Calculated properties

CsSrSbSe4 (space group P2_1/m) by r2SCAN+rVV10 => energy above hull 21 meV/atom, cohesive energy 3.49 eV/atom, density 4.51 g/cm³, formation energy with spin-orbit coupling -1.156 eV/atom
Tl4PuO5 (space group I4/m) by DFT (r2SCAN) => energy above hull 34 meV/atom, cohesive energy 4.13 eV/atom, density 9.86 g/cm³, formation energy with spin-orbit coupling -1.537 eV/atom
Cu2AmO2(PO4)2 (space group C2/m) by DFT (r2SCAN) => energy above hull 32 meV/atom, cohesive energy 4.96 eV/atom, density 5.02 g/cm³, formation energy with spin-orbit coupling -1.985 eV/atom
PtO2 (platinum(IV) oxide) (space group R-3m) by r2SCAN+rVV10 => energy above hull 74 meV/atom, cohesive energy 4.54 eV/atom, density 10.85 g/cm³, formation energy with spin-orbit coupling -0.624 eV/atom; vs observed: PtO2 (P-3m1): density 10.2 g/cm³; PtO2 (phase not stated): formation enthalpy -134 kJ/mol (298 K)
Fr4As2O5 (space group Cm) by r2SCAN+rVV10 => energy above hull 50 meV/atom, density 6.54 g/cm³, formation energy with spin-orbit coupling -1.675 eV/atom
Rb2NaCeCl6 (space group Fm-3m) by r2SCAN+U => energy above hull 46 meV/atom, density 2.83 g/cm³
Tl2PuSbSe4 (space group P2/m) by r2SCAN+rVV10 => energy above hull 6 meV/atom, cohesive energy 3.64 eV/atom, density 7.77 g/cm³, formation energy with spin-orbit coupling -0.838 eV/atom
Sr4Y3F17 (space group P1) by DFT (r2SCAN) => energy above hull 0.0 meV/atom, cohesive energy 5.82 eV/atom, density 4.82 g/cm³
Ca2Pb3SnTe6 (space group C2/m) by r2SCAN+rVV10 => energy above hull 19 meV/atom, cohesive energy 3.60 eV/atom, density 6.61 g/cm³, formation energy with spin-orbit coupling -0.861 eV/atom
KCeB12 (space group Fm-3m) by DFT (r2SCAN) => energy above hull 0.0 meV/atom, cohesive energy 6.05 eV/atom, density 3.55 g/cm³
K2NaNbSe4 (space group I-42m) by r2SCAN+rVV10 => energy above hull 17 meV/atom, cohesive energy 3.81 eV/atom, density 3.65 g/cm³
Na2Cd3(P2O7)2 (space group P-1) by DFT (r2SCAN) => energy above hull 0.0 meV/atom, cohesive energy 4.77 eV/atom, density 4.30 g/cm³
KNaSn2F6 (space group R3) by DFT (r2SCAN) => energy above hull 53 meV/atom, cohesive energy 4.01 eV/atom, density 3.73 g/cm³, formation energy with spin-orbit coupling -2.628 eV/atom
CsLiIrF6 (space group P312) by DFT (r2SCAN) => energy above hull 38 meV/atom, cohesive energy 4.01 eV/atom, density 4.61 g/cm³, formation energy with spin-orbit coupling -2.411 eV/atom
CsAlP2SeS6 (space group C2) by r2SCAN+rVV10 => energy above hull 0.0 meV/atom, cohesive energy 3.73 eV/atom, density 2.89 g/cm³
Rb2TaNiSe4 (space group Fddd) by r2SCAN+rVV10 => energy above hull 17 meV/atom, cohesive energy 4.28 eV/atom, density 5.06 g/cm³, formation energy with spin-orbit coupling -1.067 eV/atom
BaZnOTe (space group P3m1) by r2SCAN+rVV10 => energy above hull 48 meV/atom, cohesive energy 4.16 eV/atom, density 5.71 g/cm³, formation energy with spin-orbit coupling -1.838 eV/atom
CaAl2SiO6 (space group P1) by DFT (r2SCAN) => energy above hull 21 meV/atom, cohesive energy 6.39 eV/atom, density 3.44 g/cm³; vs observed: CaAl2SiO6 (Ca-Tschermak's pyroxene, C2/c): density 3.44 g/cm³
La4Al6O15 (space group C2/c) by DFT (r2SCAN) => energy above hull 113 meV/atom, cohesive energy 6.64 eV/atom, density 4.71 g/cm³
Li5AlS4 (space group P2_1/m) by DFT (r2SCAN) => energy above hull 10 meV/atom, cohesive energy 3.82 eV/atom, density 1.89 g/cm³
Cs3SnBr7 (space group P4/mbm) by r2SCAN+rVV10 => energy above hull 54 meV/atom, cohesive energy 2.98 eV/atom, density 4.24 g/cm³, formation energy with spin-orbit coupling -1.511 eV/atom
KCON5 (space group P2_1/c) by DFT (r2SCAN) => energy above hull 569 meV/atom, cohesive energy 4.41 eV/atom, density 2.17 g/cm³
Ca2AcCuS4 (space group Cmcm) by DFT (r2SCAN) => energy above hull 16 meV/atom, cohesive energy 4.99 eV/atom, density 4.56 g/cm³, formation energy with spin-orbit coupling -2.065 eV/atom
RbNa2BiCl6 (space group R3) by r2SCAN+rVV10 => energy above hull 28 meV/atom, cohesive energy 3.17 eV/atom, density 3.21 g/cm³, formation energy with spin-orbit coupling -1.773 eV/atom
ordered Mg0.2Cd0.8S (space group R3m) by r2SCAN+rVV10 => energy above hull 16 meV/atom, cohesive energy 3.20 eV/atom, density 4.30 g/cm³
MgAl2B28 (space group P1) by DFT (r2SCAN) => energy above hull 0.0 meV/atom, cohesive energy 5.99 eV/atom, density 2.61 g/cm³; vs observed: Mg0.5AlB14 (alloy, MgAlB14 type, orthorhombic, Imma): density 2.6 g/cm³
Rb3ErY2Se6 (space group C2/m) by r2SCAN+rVV10 (remark: 4f levels left out) => energy above hull 0.0 meV/atom, density 4.97 g/cm³
C20H14Cl6Hg3N4 (space group P-1) by r2SCAN+rVV10 => energy above hull 275 meV/atom, cohesive energy 4.72 eV/atom, density 3.00 g/cm³, formation energy with spin-orbit coupling -0.119 eV/atom
Ca2MnSb2 (space group Cmc21) by r2SCAN+rVV10 => energy above hull 13 meV/atom, cohesive energy 3.65 eV/atom, density 4.39 g/cm³, formation energy with spin-orbit coupling -0.949 eV/atom
Cs3Dy2YTe6 (space group C2/m) by r2SCAN+rVV10 (remark: 4f levels left out) => energy above hull 2 meV/atom, density 5.64 g/cm³, formation energy with spin-orbit coupling -1.652 eV/atom
AcMg3P3 (space group R-3) by r2SCAN+rVV10 => energy above hull 39 meV/atom, cohesive energy 3.89 eV/atom, density 3.74 g/cm³, formation energy with spin-orbit coupling -1.039 eV/atom
Tl2SrZnF6 (space group C2/m) by DFT (r2SCAN) => energy above hull 49 meV/atom, cohesive energy 4.05 eV/atom, density 6.67 g/cm³, formation energy with spin-orbit coupling -2.738 eV/atom